{"formula": "Cu6WSiSe8", "sg": "F-43m", "xc": "the Wannier-Mott model (on r²SCAN's masses and permittivity)", "Wannier exciton Bohr radius a_X [Å]": 28.1, "E_b (Wannier-Mott) [eV]": 0.033}
{"formula": "AsMoTe", "sg": "R-3m, #166", "xc": "the Wannier-Mott model (on r²SCAN's masses and permittivity)", "Wannier exciton Bohr radius a_X [Å]": 11.3, "E_b (Wannier-Mott) [eV]": 0.037}